Computed values

With r2SCAN, we obtain for Au8Al2Ge [C2/m] a ρλ product along the least favorable axis of 17.9 ×10⁻¹⁶ Ω m². With r2SCAN, we obtain for La2NiPtN [P4/mmm] a ρλ product along the least favorable axis of 17.0 ×10⁻¹⁶ Ω m² and a spin polarization of the current of 25 %. With r2SCAN+rVV10, we obtain for HgBiAs [Cmcm, orthorhombic] a ρλ product along the least favorable axis of 41.0 ×10⁻¹⁶ Ω m². With r2SCAN, we obtain for Mg₆AuBi₂ [P6̄2m, hexagonal] a ρλ product along the least favorable axis of 66.5 ×10⁻¹⁶ Ω m². With r2SCAN, we obtain for MnNi4Cu [P21/m] a ρλ product along the least favorable axis of 11.4 ×10⁻¹⁶ Ω m² and a spin polarization of the current of 69 %. Calculations on CoPt₄Be [P4/mmm, tetragonal] with r2SCAN yield a ρλ product along the least favorable axis of 12.4 ×10⁻¹⁶ Ω m² and a spin polarization of the current of 25 %. Calculations on Ta₂RuPd₆ [C2/m, monoclinic] with r2SCAN yield a ρλ product along the least favorable axis of 17.8 ×10⁻¹⁶ Ω m². With r2SCAN, we obtain for V₅Ge₃B [P6₃/mcm, hexagonal] a ρλ product along the least favorable axis of 40.8 ×10⁻¹⁶ Ω m². Calculations on La₃Au₃Ga [C2/m, monoclinic] with r2SCAN yield a ρλ product along the least favorable axis of 40.5 ×10⁻¹⁶ Ω m². With r2SCAN, we obtain for LaWMoSi₂C [Pmmm, orthorhombic] a ρλ product along the least favorable axis of 21.6 ×10⁻¹⁶ Ω m². With r2SCAN, we obtain for LaCu₂Sb₂ [Cmcm, orthorhombic] a ρλ product along the least favorable axis of 153 ×10⁻¹⁶ Ω m². Calculations on Cr₃Fe₃GeAs₂ [P6̄2m, hexagonal] with r2SCAN yield a ρλ product along the least favorable axis of 22.2 ×10⁻¹⁶ Ω m² and a spin polarization of the current of -65 %. Calculations on Ta₂BC [Cmcm, orthorhombic] with r2SCAN yield a ρλ product along the least favorable axis of 13.0 ×10⁻¹⁶ Ω m². With r2SCAN, we obtain for Mg2RuGa6 [P-3m1] a ρλ product along the least favorable axis of 20.3 ×10⁻¹⁶ Ω m². Calculations on V₁₃Mo₂ [P1̄, triclinic] with r2SCAN yield a ρλ product along the least favorable axis of 12.1 ×10⁻¹⁶ Ω m² and a spin polarization of the current of -12 %. With r2SCAN, we obtain for Co₃Pt [C2/m, monoclinic] a ρλ product along the least favorable axis of 9.44 ×10⁻¹⁶ Ω m² and a spin polarization of the current of 38 %. With r2SCAN, we obtain for Mg₂InAl [I4/mmm, tetragonal] a ρλ product along the least favorable axis of 9.52 ×10⁻¹⁶ Ω m². With r2SCAN, we obtain for Sc₃ZnGa₂ [P3̄m1, trigonal] a ρλ product along the least favorable axis of 22.2 ×10⁻¹⁶ Ω m². Calculations on Sr₂Ir₃PdGe₄ [P4̄m2, tetragonal] with r2SCAN yield a ρλ product along the least favorable axis of 47.2 ×10⁻¹⁶ Ω m². Calculations on Li2Mn2As2H [I4/mmm] with r2SCAN yield a ρλ product along the least favorable axis of 37.7 ×10⁻¹⁶ Ω m². Calculations on SrCu₂Al₂ [P4/nmm, tetragonal] with r2SCAN yield a ρλ product along the least favorable axis of 20.7 ×10⁻¹⁶ Ω m². Calculations on La₂PdAl₇ [I4₁md, tetragonal] with r2SCAN yield a ρλ product along the least favorable axis of 49.3 ×10⁻¹⁶ Ω m². Calculations on Ag₄Zn₃Al₂ [P1̄, triclinic] with r2SCAN yield a ρλ product along the least favorable axis of 14.3 ×10⁻¹⁶ Ω m². Calculations on La₂MgPd [P4/mmm, tetragonal] with r2SCAN yield a ρλ product along the least favorable axis of 18.9 ×10⁻¹⁶ Ω m². Calculations on CaLa₂Au [Cmcm, orthorhombic] with r2SCAN yield a ρλ product along the least favorable axis of 40.8 ×10⁻¹⁶ Ω m². Calculations on MnPtSi [P-6m2] with r2SCAN yield a ρλ product along the least favorable axis of 14.2 ×10⁻¹⁶ Ω m² and a spin polarization of the current of 24 %. Calculations on BaMg₂Au [Cmcm, orthorhombic] with r2SCAN yield a ρλ product along the least favorable axis of 34.9 ×10⁻¹⁶ Ω m². With r2SCAN, we obtain for Y₃Pt₈Cu [R3m, rhombohedral] a ρλ product along the least favorable axis of 15.3 ×10⁻¹⁶ Ω m². With r2SCAN, we obtain for Zr₃Al [Pmmn, orthorhombic] a ρλ product along the least favorable axis of 28.4 ×10⁻¹⁶ Ω m². Calculations on Nb₂V₃Mn [P6₃/mmc, hexagonal] with r2SCAN yield a ρλ product along the least favorable axis of 21.5 ×10⁻¹⁶ Ω m². With r2SCAN, we obtain for Cu₂TiSn [P6₃/mmc, hexagonal] a ρλ product along the least favorable axis of 41.7 ×10⁻¹⁶ Ω m². Calculations on Mg₂Ag₉Ga [P4/mmm, tetragonal] with r2SCAN yield a ρλ product along the least favorable axis of 10.9 ×10⁻¹⁶ Ω m².